| Formula | Symmetry | Theory | Result |
|---|---|---|---|
| rhombohedral Cr2(SO4)3 | R-3 | vdW-DF2 | spin moment of Cr 2.40 μB |
| orthorhombic Cr3C2 | - | RPBE | spin moment of Cr 0.00 μB; spin moment of C 0.00 μB |
| cubic Cr23C6 | Fm-3m | rev-vdW-DF2 | spin moment of Cr 0.00 μB |